Computed values

According to r2SCAN meta-GGA, monoclinic InSeO4F (space group C2/m, #12) has an average Bader volume per In atom of 11.4 Å^3, an average Bader volume per Se atom of 8.2 Å^3, an average Bader volume per O atom of 17.2 Å^3 and an average Bader volume per F atom of 16.2 Å^3.
According to r²SCAN+rVV10, Rb2TiBr5Cl (space group I4mm) has an average Bader volume per Rb atom of 27.8 Å^3, an average Bader volume per Ti atom of 8.9 Å^3, an average Bader volume per Br atom of 35.7 Å^3 and an average Bader volume per Cl atom of 31.5 Å^3.